Computed values

Calculations on Pt₄Pd₃Cr (I4/mmm, tetragonal) with r2SCAN + SOC yield a spin magnetisation of 0.32 T.

With r2SCAN + SOC, we obtain for VCrNaCl₆ (P3̄1c, trigonal) a spin magnetisation of 0.34 T.

Calculations on Ni3Cu (Pmmn) with r2SCAN + SOC yield a spin magnetisation of 0.51 T.

Calculations on Ir₃V₂Nb (P4/mmm, tetragonal) with r2SCAN + SOC yield a spin magnetisation of 0.22 T.